DFT results

We ran DFT-r2SCAN on Cu2MgSiSe2S2 [C2] and found that its single-crystal elastic constant C44 is 39.4 GPa, its single-crystal elastic constant C55 is 26.0 GPa, its single-crystal elastic constant C66 is 40.1 GPa, its single-crystal elastic constant C15 is -12.8 GPa, its single-crystal elastic constant C25 is -1.5 GPa and its single-crystal elastic constant C35 is 7.4 GPa.
We ran r²SCAN+rVV10 on Y4PTeSe2 [P2/m] and found that its single-crystal elastic constant C44 is 65.2 GPa, its single-crystal elastic constant C55 is 61.0 GPa, its single-crystal elastic constant C66 is 50.0 GPa, its single-crystal elastic constant C15 is -21.8 GPa, its single-crystal elastic constant C25 is 23.8 GPa and its single-crystal elastic constant C35 is 1.9 GPa.